Simulation summary

At the a learned potential level, RuRhSb2 [P21/m] (pair: Rh Ru) shows a lowest energy to swap two atoms with a machine-learned force field (MLFF-optimized cells, not reoptimized by DFT) of -0.07 eV and a machine-learned potential energy difference, lowest competing ordering minus the given structure, in cells relaxed by that potential and not by DFT (smallest cells, or any size if clearly below that structure) of -12 meV/atom.